Calculated properties

formula	symmetry	case	method	result
CrNbO4	I41md	at 300 K	r2SCAN+U	third-order force as a percentage of the second-order force for classical thermal displacements 14; 4ph percentage of the scattering rate of heat-carrying modes 10; percentage of lattice thermal conductivity from wave-like tunnelling 6
delafossite CuGaO2	-	at 600 K	r²SCAN	third-order force as a percentage of the second-order force for classical thermal displacements 23; 4ph percentage of the scattering rate of heat-carrying modes 22; percentage of lattice thermal conductivity from wave-like tunnelling 2
Ti2Fe3Sb2 (titanium iron antimonide)	R3m	at 300 K	r²SCAN	third-order force as a percentage of the second-order force for classical thermal displacements 15; 4ph percentage of the scattering rate of heat-carrying modes 3; percentage of lattice thermal conductivity from wave-like tunnelling 1
In2TeS2	I41md	at 300 K	r2SCAN+rVV10	third-order force as a percentage of the second-order force for classical thermal displacements 20; 4ph percentage of the scattering rate of heat-carrying modes 21; percentage of lattice thermal conductivity from wave-like tunnelling 5
K2Mn3Te4 (potassium manganese telluride)	Ibam	at 300 K	r2SCAN+rVV10	third-order force as a percentage of the second-order force for classical thermal displacements 25; 4ph percentage of the scattering rate of heat-carrying modes 16; percentage of lattice thermal conductivity from wave-like tunnelling 13
Mg2MnIn3S8 (magnesium manganese indium sulfide)	C2/m	at 300 K	r²SCAN	third-order force as a percentage of the second-order force for classical thermal displacements 19; 4ph percentage of the scattering rate of heat-carrying modes 7; percentage of lattice thermal conductivity from wave-like tunnelling 6
CoSn2O5 (cobalt tin oxide)	Cmcm	at 600 K	r2SCAN+U	third-order force as a percentage of the second-order force for classical thermal displacements 20; 4ph percentage of the scattering rate of heat-carrying modes 18; percentage of lattice thermal conductivity from wave-like tunnelling 16
LiZnP (lithium zinc phosphide)	F-43m	at 300 K	r²SCAN	third-order force as a percentage of the second-order force for classical thermal displacements 22; 4ph percentage of the scattering rate of heat-carrying modes 7; percentage of lattice thermal conductivity from wave-like tunnelling 1
InGa3Sb4 (indium gallium antimonide)	P-43m	at 600 K	r2SCAN+rVV10	third-order force as a percentage of the second-order force for classical thermal displacements 25; 4ph percentage of the scattering rate of heat-carrying modes 29; percentage of lattice thermal conductivity from wave-like tunnelling 2
CoMnCrO4 (cobalt manganese chromium oxide)	P4122	at 300 K	r2SCAN+U	third-order force as a percentage of the second-order force for classical thermal displacements 16; 4ph percentage of the scattering rate of heat-carrying modes 2; percentage of lattice thermal conductivity from wave-like tunnelling 4
Ca2Mn(PO4)2·2H2O	P-1	at 600 K	r2SCAN+U	third-order force as a percentage of the second-order force for classical thermal displacements 22; 4ph percentage of the scattering rate of heat-carrying modes 17; percentage of lattice thermal conductivity from wave-like tunnelling 38
Sr2InRh3O8	R3m	at 300 K	r²SCAN	third-order force as a percentage of the second-order force for classical thermal displacements 15; 4ph percentage of the scattering rate of heat-carrying modes 5; percentage of lattice thermal conductivity from wave-like tunnelling 13
HfZr2Pt4Sb4 (hafnium zirconium platinum antimonide)	I-42m	at 600 K	r²SCAN	third-order force as a percentage of the second-order force for classical thermal displacements 20; 4ph percentage of the scattering rate of heat-carrying modes 6; percentage of lattice thermal conductivity from wave-like tunnelling 4
Cu2FeInS4 (copper iron indium sulfide)	I-42m	at 300 K	r²SCAN	third-order force as a percentage of the second-order force for classical thermal displacements 22; 4ph percentage of the scattering rate of heat-carrying modes 20; percentage of lattice thermal conductivity from wave-like tunnelling 1
BaLa2MnS5 (barium lanthanum manganese sulfide)	I4/mcm	at 300 K	r²SCAN	third-order force as a percentage of the second-order force for classical thermal displacements 18; 4ph percentage of the scattering rate of heat-carrying modes 10; percentage of lattice thermal conductivity from wave-like tunnelling 19
Na3MoO4Cl	P4/nmm	at 300 K	r²SCAN	third-order force as a percentage of the second-order force for classical thermal displacements 17; 4ph percentage of the scattering rate of heat-carrying modes 25